Ca3PtP2 in Pnma by HSE => computed least direct gap 0.46 eV
Ta3Rh3Cu4 in P3m1 by r²SCAN => computed band gap 0.00 eV
SnP4O12 in Pbcn by HSE => computed least direct gap 5.69 eV
Fe14CoSi in Cmmm by r²SCAN => shear modulus 75.6 GPa, Young's modulus 199 GPa, Poisson ratio 0.31, density 7.78 g/cm³, hydrostatic bulk modulus 177 GPa, universal anisotropy index 1.6
MgCrB4 in I-4m2 by r²SCAN => field gradient Vzz (Mg) -0.21 ×10²¹ V/m², field gradient's asymmetry (Mg) 0.02, quadrupole coupling size (Mg) 1.01 MHz, highest NQR line (Mg) 0.302 MHz, field gradient Vzz (Cr) -3.25 ×10²¹ V/m², field gradient's asymmetry (Cr) 0.74
BaAl in P63/mmc by r2SCAN+rVV10 => resistivity times mean free path along worst axis 108 ×10⁻¹⁶ Ω m²
K5H3Cl2 in C2/m by r2SCAN+rVV10 => energy above hull 21 meV/atom, cohesive energy 2.50 eV/atom, density 1.75 g/cm³
PtCu3Al6 in P3m1, (0001) in-plane biaxial strain of +2.4% by PET-OMat-S (machine-learned potential) => volume 15.9 Å³ per atom
SnGe2O6 in C2/c, electrons by r2SCAN+SOC => Seebeck coefficient at 600 K (doping 1e+18 per cm³) -448 μV/K, Seebeck coefficient at 600 K (doping 1e+19 per cm³) -254 μV/K, Seebeck coefficient at 600 K (doping 1e+20 per cm³) -94 μV/K
Zr5As3S in P6_3/mcm by r²SCAN => permittivity at 633 nm (ε1) -8.2, permittivity at 633 nm (ε2) 23
Hf10C9 in C2/c by r²SCAN => elastic constant (C11) 452 GPa, elastic constant (C12) 108 GPa, elastic constant (C13) 109 GPa, elastic constant (C22) 458 GPa, elastic constant (C23) 104 GPa, elastic constant (C33) 459 GPa
Ba2CuNiO4 in C2/m, (001) in-plane biaxial strain of -1% by LDA+U => net magnetic moment 0.12 μB per atom
LiBaB3S6 in Cc by r²SCAN => elastic constant (C11) 57.7 GPa, elastic constant (C12) 19.1 GPa, elastic constant (C13) 15.1 GPa, elastic constant (C22) 55.3 GPa, elastic constant (C23) 13.2 GPa, elastic constant (C33) 22.0 GPa
Ba3Sc2S6 in I4/mmm, electrons by r2SCAN+SOC => highest power factor over relaxation time (300 K) 4.9 ×10¹⁰ W/(m K² s), highest power factor over relaxation time (600 K) 9.5 ×10¹⁰ W/(m K² s), highest power factor over relaxation time (900 K) 15 ×10¹⁰ W/(m K² s)
BaZn4Sn3 in P4/mmm by r²SCAN => interband ε2 (0.5 eV) 46, interband ε2 (0.75 eV) 39, interband ε2 (1 eV) 36, interband ε2 (1.25 eV) 40, interband ε2 (1.5 eV) 23, interband ε2 (2 eV) 20
ordered HgTe0.75S0.25 in P-4m2, holes by r2SCAN+SOC (remark: The undoped crystal's own electrons and holes change the coefficient by 10 μV/K or more up to 10¹⁹ per cm³ at 300 K, up to 10²⁰ at 600 K and up to 10²⁰ at 900 K, and the second set's often at heavier doping and lower temperature too. Those values, of which some even have their sign reversed, hang on the gap, and on giving electrons and holes the same relaxation time. r2SCAN usually makes a gap too narrow) => highest power factor over relaxation time (300 K) 4.0 ×10¹⁰ W/(m K² s), highest power factor over relaxation time (600 K) 10 ×10¹⁰ W/(m K² s), highest power factor over relaxation time (900 K) 22 ×10¹⁰ W/(m K² s)